DFT results

Formula	Space group	Method	Remark	Result
ScAl2Ge2	P-3m1	r2SCAN	-	unit cell volume (Z = 1) 95.85 Å³; volume per atom 19.17 Å³
Ba2TiPbO6	#99	PBEsol	-	unit cell volume 143.6 Å³; number of atoms in the cell 10
CaHfO3	#127	r2SCAN	-	unit cell volume 129.6 Å³; number of formula units Z 2
ordered Cd0.5Mg0.5Te	#156	PET-MAD-S 1.6 (machine-learned potential)	-	unit cell volume (4 atoms) 137.9 Å³; volume per atom 34.48 Å³
Sr3CaRuN4	#1	SevenNet-0 (machine-learned potential)	doubtful: it relaxed to a cell whose proportions differ from the given one's by over 8%	unit cell volume 322.9 Å³; number of formula units Z 2; volume per atom 17.94 Å³
Sn2SiGeO8	#71	r²SCAN+rVV10	-	unit cell volume 489.8 Å³; number of formula units Z 4
KSbTe2	#15	BEEF-vdW	-	unit cell volume (Z = 4) 690.1 Å³
YZr2Rh	#99	HSE06	doubtful: it relaxed to a cell whose proportions differ from the given one's by over 8%	unit cell volume 90.71 Å³; number of formula units Z 1
Hg2CdP2	#24	HSE06	-	unit cell volume (20 atoms) 1276 Å³
TiSe2	#227	r2SCAN	-	unit cell volume 1083 Å³; number of atoms in the cell 48
Hf3TiN4	#221	PBEsol	-	unit cell volume 87.28 Å³; number of formula units Z 1
MgAg2SnS4	I-42m	vdW-DF3-opt1	-	unit cell volume (Z = 2) 376.5 Å³
Hf2TiC3	#164	PET-OMat-S (machine-learned potential)	-	unit cell volume (Z = 1) 70.67 Å³
V2WNb2C5	#166	PBEsol	-	unit cell volume (hexagonal axes, Z = 3) 299.2 Å³
Rb2CaBr2I2	#139	LDA	-	unit cell volume (14 atoms) 530.2 Å³
SrPbTi2O6	P4/mmm	optB88-vdW	-	unit cell volume (10 atoms) 123.2 Å³
YWN3	#11	r2SCAN	-	unit cell volume (Z = 2) 156.5 Å³
Cs3Tl3CaCl8	#166	r²SCAN+rVV10	-	unit cell volume (hexagonal axes, 45 atoms) 1693 Å³
stannite Cu2CdSnS4	-	PBEsol	-	unit cell volume (16 atoms) 332.0 Å³
Ir3CuAl3	R3m	PBEsol	-	unit cell volume (hexagonal axes) 293.9 Å³; number of atoms in the cell 21
Ag2SiO3	#14	r2SCAN	-	unit cell volume (Z = 8) 644.6 Å³
MgCd2ZnSe4	#160	HSE03	-	unit cell volume (hexagonal axes, 24 atoms) 646.2 Å³
Zr4SiC	#74	PBE	-	unit cell volume 484.5 Å³; number of formula units Z 4
Sc2Ge2Se7	#12	MACE-MPA-0 (machine-learned potential)	-	unit cell volume 625.1 Å³; number of atoms in the cell 22
AcTe	#221	r²SCAN+rVV10	-	unit cell volume 67.04 Å³; number of formula units Z 1
Ca2MgTe2S	Immm	SevenNet-0 (machine-learned potential)	-	unit cell volume (12 atoms) 338.3 Å³; volume per atom 28.19 Å³
Ba5Lu2Hf5O18	P3	HSE06	-	unit cell volume 433.2 Å³; number of formula units Z 1
Fe3(HPO4)2(OH)5·2H2O	#1	r²SCAN+U+rVV10	-	unit cell volume (Z = 1) 265.1 Å³
LaMg10Pd2	#69	r2SCAN	-	unit cell volume 1139 Å³; number of atoms in the cell 52
Y2CBrCl	#1	rev-vdW-DF2	-	unit cell volume (Z = 3) 339.8 Å³; volume per atom 22.65 Å³
TaVCSi	#160	PET-OMat-S (machine-learned potential)	-	unit cell volume (hexagonal axes) 154.8 Å³; number of atoms in the cell 12
ErSiO	R-3m	r2SCAN	-	unit cell volume (hexagonal axes, Z = 6) 299.7 Å³; volume per atom 16.65 Å³